Computed values

Formula  Space group  System  Functional  Remark  Result
SrTaN2  No. 166  -  LDA  -  resistivity–mean free path product in the basal plane 10.35 10⁻¹⁶ Ω m²; ρ × λ parallel to the c axis 15.79 10⁻¹⁶ Ω m²
Sc2O2Se  No. 194  negative charge carriers (e⁻)  HSE06 + spin-orbit coupling  -  thermoelectric power at 300 K and a carrier density of 1e+18 cm⁻³ -510 μV K⁻¹; thermoelectric power at 300 K and a carrier density of 1e+19 cm⁻³ -314 μV K⁻¹; thermoelectric power at 300 K and a carrier density of 1e+20 cm⁻³ -137 μV K⁻¹; thermoelectric power at 300 K and a carrier density of 1e+21 cm⁻³ -35 μV K⁻¹
CaCd2As2  No. 164  -  r2SCAN + spin-orbit coupling  The undoped crystal's own electrons and holes change the coefficient by 10 μV/K or more up to 10¹⁸ per cm³ at 900 K, and the second set's often at heavier doping and lower temperature too. Those values hang on the gap, and on giving electrons and holes the same relaxation time. r2SCAN usually makes a gap too narrow. HSE06 gives these bands a gap of 0.87 eV  Seebeck coefficient at zero doping and T = 600 K -394 μV K⁻¹; Seebeck coefficient at zero doping and T = 900 K -266 μV K⁻¹
Ca3CuAu  No. 12  -  r²SCAN  -  stiffness coefficient c44 19.4 GPa; stiffness coefficient c55 11.3 GPa; stiffness coefficient c66 10.2 GPa; stiffness coefficient c15 -5.2 GPa; stiffness coefficient c25 -3.7 GPa; stiffness coefficient c35 -2.3 GPa